Formula & Space group & Method & Result \\
\hline
AgCu₇ & P4/mmm & HSE & unit-cell volume 102.0 Å³; number of formula units Z 1; volume per atom 12.75 Å³ \\
ErPdAl₂ & Cmcm & GGA-PBE & unit-cell volume (Z = 4) 301.3 Å³ \\
W2Nb2GeSi7 & P4mm & PET-MAD-S 1.6 (machine-learned potential) & unit-cell volume 169.1 Å³; number of formula units Z 1; volume per atom 14.09 Å³ \\
LaNiCuGe₂ & P4/nmm & r²SCAN & unit-cell volume 175.2 Å³; number of formula units Z 2; volume per atom 17.52 Å³ \\
MnAsSe₄ & C2/m & DFT-LDA & unit-cell volume 248.6 Å³; number of formula units Z 2 \\
CaMnNiP₂ & I-4m2 & MACE-MPA-0 (machine-learned potential) & unit-cell volume 149.5 Å³; number of formula units Z 2 \\
FeNiPd₁₄ & Amm2 & r²SCAN & unit-cell volume (Z = 2) 468.5 Å³ \\
TaWN₂ & P-6m2 & GGA-PBE & unit-cell volume (4 atoms) 42.59 Å³; volume per atom 10.65 Å³ \\